CuAlO2 (cuprous aluminate) (space group C2/m) by DFT-PBEsol → unit-cell volume (Z = 2) 79.41 Å³, volume per atom 9.926 Å³
sodium barium tantalum oxide NaBaTa2O6 (space group P4/mmm) by BEEF-vdW → unit-cell volume 134.1 Å³, number of atoms in the cell 10, volume per atom 13.41 Å³
NiPt5Rh2 intermetallic (space group I4/mmm) by DFT-r2SCAN → unit-cell volume 231.1 Å³, number of atoms in the cell 16, volume per atom 14.44 Å³
Cu3Al5 intermetallic (space group Cmm2) by DFT-PBEsol → unit-cell volume (16 atoms) 223.3 Å³
manganese arsenide Mn7As4 (space group P-6m2) by PET-OMat-S (machine-learned potential) → unit-cell volume 154.1 Å³, number of formula units Z 1
SrBiO2Cl (space group Cmcm) by r²SCAN+D3 → unit-cell volume (Z = 4) 392.2 Å³
scandium magnesium silicide Sc2MgSi2 (space group P4/mbm) by DFT-r2SCAN → unit-cell volume (10 atoms) 186.4 Å³, volume per atom 18.64 Å³
Zn3HgSe3Te (space group P3m1) by DFT-HSE06 → unit-cell volume (8 atoms) 208.2 Å³
RbCs3OI2 (space group Immm) by DFT-HSE06 → unit-cell volume 649.1 Å³, number of formula units Z 2
strontium copper arsenide Sr3Cu4As4 (space group P-3m1) by DFT-r2SCAN → unit-cell volume (Z = 1) 237.2 Å³
La2CoRu2Ni intermetallic (space group C2/m) by DFT-r2SCAN → unit-cell volume 213.9 Å³, number of formula units Z 2
stannite ZnAg2GeS4 by MS-B86bl → unit-cell volume (16 atoms) 350.4 Å³, volume per atom 21.90 Å³
Pb4GeSn3 (space group Amm2) by DFT-PBEsol → unit-cell volume 581.8 Å³, number of formula units Z 2
WAg2Ni (space group P4/mmm) by DFT-r2SCAN → unit-cell volume 61.20 Å³, number of atoms in the cell 4
V5Mo4 intermetallic (space group I4/mmm) by DFT-PBEsol → unit-cell volume 250.5 Å³, number of formula units Z 2, volume per atom 13.92 Å³
lithium iridium sulfide LiIrS2 (space group R-3m) by DFT-r2SCAN → unit-cell volume (hexagonal axes) 193.3 Å³, number of atoms in the cell 12, volume per atom 16.11 Å³
LiZnAlF6 (space group Cmmm) by DFT-r2SCAN → unit-cell volume 371.2 Å³, number of formula units Z 4, volume per atom 10.31 Å³
barium osmium hydride Ba2OsH6 (space group P-3m1) by DFT-PBE → unit-cell volume 126.2 Å³, number of formula units Z 1, volume per atom 14.02 Å³
LiBeZrAu intermetallic (space group F-43m) by PET-MAD-S 1.6 (machine-learned potential) → unit-cell volume (Z = 4) 246.3 Å³
PtS2 (platinum(IV) sulfide) (space group P63mc) by r²SCAN+D3(BJ) → unit-cell volume 114.9 Å³, number of atoms in the cell 6
manganese tin selenide MnSn4Se5 (space group I4) by r²SCAN+rVV10 → unit-cell volume 518.2 Å³, number of atoms in the cell 20, volume per atom 25.91 Å³
C7H8Se (space group P21) by rVV10 → unit-cell volume (Z = 2) 335.5 Å³
GePb2Te3 (space group P-3m1) by CAM-B3LYP → unit-cell volume (6 atoms) 198.3 Å³
Mg2HgZn2S5 (space group R3m) by DFT-r2SCAN → unit-cell volume (hexagonal axes) 660.9 Å³, number of formula units Z 3